{"formula": "MgHgZn₂Te₃Se", "sg": "P1, triclinic", "xc": "DFT (PBEsol)", "cell volume [Å³]": 233.2, "number of atoms in the cell": 8}
{"formula": "Fe₃TeO₆", "sg": "R3, rhombohedral", "xc": "SevenNet-l3i5 (machine-learned potential)", "cell volume (hexagonal axes) [Å³]": 349.4, "number of atoms in the cell": 30, "volume per atom [Å³]": 11.65}
{"formula": "InGa₃AlN₅", "sg": "R3m, rhombohedral", "xc": "DFT (PBE)", "cell volume (hexagonal axes) [Å³]": 370.8, "number of atoms in the cell": 30}
{"formula": "LaYNb₂O₈", "sg": "I4̄, tetragonal", "xc": "SevenNet-0 (machine-learned potential)", "cell volume [Å³]": 328.3, "number of formula units Z": 2}